DFT results

compound & space group & case & functional & remark & result & experiment \\
\hline
Au$_6$Pd & P4/mmm, #123 & - & r2SCAN & - & calculated band gap including spin-orbit coupling 0.00 eV & - \\
Ga$_2$AgPd$_2$Y & P$\bar{3}$m1, #164 & - & r2SCAN & - & 450 nm reflectance 34 %; 550 nm reflectance 73 %; 633 nm reflectance 77 %; 650 nm reflectance 77 % & - \\
Sn$_2$MnBiSe$_5$ & Cmc2$_1$, #36 & - & r²SCAN+rVV10 & - & stiffness matrix element C$_{11}$ 51.3 GPa; stiffness matrix element C$_{12}$ 11.3 GPa; stiffness matrix element C$_{13}$ 22.1 GPa; stiffness matrix element C$_{22}$ 41.2 GPa; stiffness matrix element C$_{23}$ 13.8 GPa; stiffness matrix element C$_{33}$ 28.0 GPa & - \\
Bi$_2$O$_6$C$_4$ & C2/m, #12 & - & r²SCAN+rVV10 & - & stiffness matrix element C$_{46}$ 13.3 GPa & - \\
amorphous SiYAlO$_x$N$_y$ (Si:Y:Al = 81:14:5, O:N = 81:19) & - & - & r²SCAN+rVV10 & a learned potential made the glass & ion-clamped dielectric constant 2.79; static dielectric constant ε$_0$ 6.73 & - \\
Sc3Rh2Ag & P4/mmm & - & r2SCAN & - & spectral width of the hyperbolic regime 0.00 eV; ⟨ε$_2$^inter⟩ (800–2500 nm) 29 & - \\
C15 ZrFe2 & Fd-3m & - & r²SCAN+SOC & - & orbital moment per Zr atom (M ∥ a) -0.014 Bohr magnetons; orbital moment per Fe atom (M ∥ a) 0.038 Bohr magnetons & - \\
AlMnLa$_3$Se$_7$ & P6$_3$, #173 & - & r²SCAN+rVV10 & - & mean atoms-in-molecules (AIM) basin volume for La 21.7 Å3; mean atoms-in-molecules (AIM) basin volume for Mn 12.0 Å3; mean atoms-in-molecules (AIM) basin volume for Al 5.8 Å3; mean atoms-in-molecules (AIM) basin volume for Se 32.1 Å3 & - \\
Be$_8$RhMg$_6$LiSi$_{16}$P$_{32}$ & P1, #1 & - & r2SCAN & - & net spin moment 0.00 μB/atom & - \\
rhombohedral SrSn$_2$As$_2$(0001) on trigonal Zr$_5$Te$_6$(11$\bar{2}$0) & - & - & r²SCAN+rVV10 & - & interface separation energy 0.76 J m⁻²; closest atomic contact across the interface 2.99 Å; contact potential difference (CPD) -0.04 eV & - \\
Sn$_2$O$_3$ & R$\bar{3}$, #148 & - & HSE06+D3 & - & calculated bandgap energy 3.08 eV & - \\
SnTi$_2$O$_6$ & C2/m, #12 & - & HSE06 & - & calculated direct band gap 4.13 eV & - \\
amorphous O$_{0.625}$Al$_{0.25}$Si$_{0.125}$ & - & holes trapped by the film itself, site average & HSE06 & this method missed its lab check; a learned potential made the glass; HSE06 spreads holes too much in silica & vertical (Franck–Condon) +1 → 0 transition level above the VBM 2.57 eV; E$_C$ − E$_t$, vertical transition +1 → 0 3.17 eV & - \\
rhombohedral Bi2Se3 & R-3m & - & r²SCAN+rVV10 & - & D$_{calc}$ 7.46 g cm⁻³; energy relative to competing phases -73 meV/atom; cohesive energy per atom 3.06 eV/atom & density 7.51 g/cm³ (298 K), cohesive energy 2.62 eV per atom (heats of formation) \\
inverse Heusler CoFe$_2$Si & F$\bar{4}$3m, #216 & -0.75% biaxial strain parallel to (001) & LDA & - & DOS within ~0.2 eV of E$_F$ 0.614 states/eV per atom; average band velocity magnitude at E$_F$ 2.995 10⁵ m/s; spin polarization around the Fermi energy -1.86 %; maximum site-projected spin moment 2.444 Bohr magnetons; strain energy 0.880 meV/atom; avg. in-plane stress (+ = tension) -1.804 GPa & - \\
Pd$_3$Mg$_2$ & C2/m, #12 & - & r2SCAN & - & absorption cross section per unit volume of a small sphere in water from 400 to 700 nm 21 μm²/μm³; absorption cross section per unit volume of a small sphere in water from 700 to 1350 nm 4.7 μm²/μm³ & - \\
monoclinic Ga$_2$O$_3$ & - & N$_{O}$–Be$_{Ga}$ complex & HSE06 & Be_Ga–N_O(+6) has rearranged away from the named sites; the host may rearrange around Be_Ga–N_O(+6); Be_Ga–N_O(+6) may not be converged & E$_{bind}$ (positive means attraction) for Fermi level at the host's own trapped hole's level 2.60 eV & - \\
PdMg$_2$H$_4$ & I4/mmm, #139 & - & LDA & - & V/N 8.7 Å³/atom & - \\
AgCuSr$_2$ & Amm2, #38 & - & r2SCAN & - & formation energy -0.15 eV/atom & - \\
UMgCsBr$_6$ & P$\bar{3}$1c, #163 & - & r²SCAN+U & - & shortest Mg–Br bond length 2.70 Å; shortest U–Br bond length 2.93 Å; shortest Cs–Br bond length 3.65 Å & - \\
ordered Sb$_2$Se$_{0.5}$Te$_{2.5}$(100) & Imm2, #44 & 8.7 Å slab & r2SCAN & - & mean distance to the closest neighbouring atom 2.782 Å; extent of the slab's atomic coordinates along the surface normal 7.603 Å; minimum atomic pair distance r$_{min}$ 2.543 Å & - \\
CuEuSCl & P4/nmm, #129 & - & SevenNet-l3i5 (machine-learned potential) & - & elastic stiffness coefficient c$_{11}$ 45.47 GPa; elastic stiffness coefficient c$_{12}$ 43.68 GPa; elastic stiffness coefficient c$_{13}$ 35.35 GPa; elastic stiffness coefficient c$_{33}$ 60.36 GPa; elastic stiffness coefficient c$_{44}$ -142.9 GPa & - \\
NbW2Mo4 & C2/m & +1.6% uniaxial strain along [001] & r2SCAN & - & DOS within ~0.2 eV of E$_F$ 0.463 states/eV per atom; uniaxial stress (tension positive) 4.419 GPa & - \\
ordered Hg$_{0.8}$Mg$_{0.2}$S$_{0.8}$Se$_{0.2}$ & R3m, #160 & - & mBEEF & doubtful: the gap is so narrow that the bands may be inverted & CBM effective mass 0.04 m₀ & - \\
orthorhombic perovskite GaNdO$_3$ & - & - & BLYP & the highest of several in any direction & longitudinal optical phonon frequency at the Γ point 570 cm^-1 & - \\
GaTa$_4$GeC$_2$ & P$\bar{6}$m2, #187 & - & MACE-MPA-0 (machine-learned potential) & - & bulk elastic modulus 211 GPa & - \\
Ni3(SeO3)3·H2O & P-1 & - & r²SCAN+U & - & stiffness matrix element C$_{11}$ 121 GPa; stiffness matrix element C$_{12}$ 28.3 GPa; stiffness matrix element C$_{13}$ 29.2 GPa; stiffness matrix element C$_{22}$ 70.4 GPa; stiffness matrix element C$_{23}$ 30.3 GPa; stiffness matrix element C$_{33}$ 80.6 GPa & - \\
Pb$_3$Sr$_3$KCl$_{13}$ & R3, #146 & - & r2SCAN & - & net spin moment 0.00 μB/atom & - \\
A15 RhNb$_3$ & - & - & HSE06 & - & calculated bandgap energy 0.00 eV & band gap 0 eV (A15, a metal, no gap) \\
CaYAg2Ga4 & Amm2 & -4.5% uniaxial strain along [100] & r2SCAN & - & longest Y bond length in the first coordination shell 3.766 Å; average transverse strain 1.258 % & - \\
Sn3Se2S2 & C2/m & - & r²SCAN+SOC & The undoped crystal's own electrons and holes change the coefficient by 10 μV/K or more up to 10¹⁸ per cm³ at 600 K and up to 10¹⁹ at 900 K, and the second set's often at heavier doping and lower temperature too. Those values, of which some even have their sign reversed, hang on the gap, and on giving electrons and holes the same relaxation time. r2SCAN usually makes a gap too narrow. HSE06 gives these bands a gap of 0.94 eV & σ/τ (no doping, third principal direction, T = 300 K) 1e-05 ×10¹⁸ per Ω m s; σ/τ (no doping, third principal direction, T = 600 K) 0.0095 ×10¹⁸ per Ω m s; σ/τ (no doping, third principal direction, T = 900 K) 0.11 ×10¹⁸ per Ω m s & - \\
Mo$_2$P & P$\bar{6}$2m, #189 & - & r2SCAN & - & degree of current spin polarization (negative when minority-spin dominated) 0.00 %; lowest intraband plasma frequency over all polarization directions 3.16 eV; maximum directional plasma frequency ω$_p$,max 5.31 eV; bulk resistivity times mean free path, ρ$_{0λ}$ 11.2 10⁻¹⁶ Ω m²; product of bulk resistivity and mean free path along the most favourable axis 6.6 10⁻¹⁶ Ω m²; resistivity–mean free path product along the least favorable axis 17.1 10⁻¹⁶ Ω m² & - \\